Simulation summary

Q: What does r2SCAN+U give for Rb2Pu2Br7 (Cmmm)?
A: The saturation magnetisation μ_0M_s is 0.31 T and the spin polarization of the density of states at the Fermi level is 100 %.

Q: What does DFT-r2SCAN give for NbMo3Fe8 (P3m1)?
A: The saturation magnetisation μ_0M_s is 1.54 T and the spin polarization of the density of states at the Fermi level is 3 %.

Q: What does DFT-r2SCAN give for Fr5IrO6 (C2/m)?
A: The saturation magnetisation μ_0M_s is 0.083 T and the spin polarization of the density of states at the Fermi level is 100 %.

Q: What does DFT-r2SCAN give for FeRh4Pt5 (Pmmm)?
A: The saturation magnetisation μ_0M_s is 0.56 T and the spin polarization of the density of states at the Fermi level is 10 %.